First-principles data

Formula & Symmetry & Functional & Result \\
\hline
tetragonal Mo$_{3}$Nb & P4/mmm & PET-OMAD-S (machine-learned potential) & S_298.15 115.80 J/(mol K) \\
tetragonal FeLaP & P4/nmm & r2SCAN+rVV10 & energy above the convex hull 318 meV atom⁻¹; cohesive energy 5.13 eV per atom; N(E$_{F}$) 0.23 per eV per atom; band-structure Sommerfeld coefficient γ$_{band}$ 1.65 mJ/(mol K²); density 6.12 g/cc \\